Al3AuLa (No. 107) by PET-OMat-S (machine-learned potential) => volume of the conventional unit cell 210.5 Å³, number of formula units Z 2, volume per atom 21.05 Å³
CaLaNi2Si4 (Amm2) by N12 => volume of the conventional unit cell 264.8 Å³, number of atoms in the cell 16